| Formula | Space group | System | Theory | Result |
|---|---|---|---|---|
| ScHfN2 | R-3m | - | Eliashberg theory (on r2SCAN's linear response, with PBEsol's spin-orbit correction) | Sommerfeld coefficient γ in r2SCAN, with any correction for spin-orbit coupling 2.95 mJ/(mol K²); superconducting temperature by anisotropic Eliashberg theory in r2SCAN, with any correction for spin-orbit coupling 1.5 K; electron-phonon coupling λ 0.442; superconducting temperature by isotropic Eliashberg theory in r2SCAN, with any correction for spin-orbit coupling 1.3 K; London penetration depth without defects in r2SCAN, with any correction for spin-orbit coupling 35 nm; coherence length without defects in r2SCAN, with any correction for spin-orbit coupling 689 nm |
| Zr5Mo | C2/m | spin-orbit: if heavy | r2SCAN with the coupling to phonons | Sommerfeld coefficient γ in r2SCAN, with any correction for spin-orbit coupling 30.61 mJ/(mol K²) |
| ScHf3O | Pm-3m | - | Eliashberg theory (on r2SCAN's linear response, with PBEsol's spin-orbit correction) | Sommerfeld coefficient γ in r2SCAN, with any correction for spin-orbit coupling 19.62 mJ/(mol K²); superconducting temperature by anisotropic Eliashberg theory in r2SCAN, with any correction for spin-orbit coupling 4.3 K; electron-phonon coupling λ 0.67; superconducting temperature by isotropic Eliashberg theory 3.6 K; spread of the superconducting gap over the Fermi surface in r2SCAN, with any correction for spin-orbit coupling 54 %; London penetration depth without defects 69 nm |
| LaPtSn | P-62m | - | Eliashberg theory (on r2SCAN's linear response, with PBEsol's spin-orbit correction) | Sommerfeld coefficient γ in r2SCAN, with any correction for spin-orbit coupling 2.16 mJ/(mol K²); superconducting temperature by anisotropic Eliashberg theory in r2SCAN, with any correction for spin-orbit coupling 0.0 K; electron-phonon coupling λ in r2SCAN, with any correction for spin-orbit coupling 0.18; superconducting temperature by isotropic Eliashberg theory in r2SCAN, with any correction for spin-orbit coupling 0.0 K; product of λ and the phonons' mean square energy 21.6 meV²; logarithmic mean energy of the phonons that couple in r2SCAN, with any correction for spin-orbit coupling 9.7 meV |
| Mg6Rh5Cu | Immm | - | r2SCAN with the coupling to phonons | Sommerfeld coefficient γ in r2SCAN, with any correction for spin-orbit coupling 13.76 mJ/(mol K²) |
| Ca3Cu4Zn4 | I-43m | - | r2SCAN with the coupling to phonons | Sommerfeld coefficient γ in r2SCAN, with any correction for spin-orbit coupling 10.38 mJ/(mol K²) |
| Sr2PdHg | P21/m | - | Eliashberg theory (on r2SCAN's linear response, with PBEsol's spin-orbit correction) | Sommerfeld coefficient γ in r2SCAN, with any correction for spin-orbit coupling 9.80 mJ/(mol K²); superconducting temperature by anisotropic Eliashberg theory in r2SCAN, with any correction for spin-orbit coupling 0.0 K; electron-phonon coupling λ 0.37; superconducting temperature by isotropic Eliashberg theory 0.0 K; product of λ and the phonons' mean square energy in r2SCAN, with any correction for spin-orbit coupling 33 meV²; logarithmic mean energy of the phonons that couple in r2SCAN, with any correction for spin-orbit coupling 8.1 meV |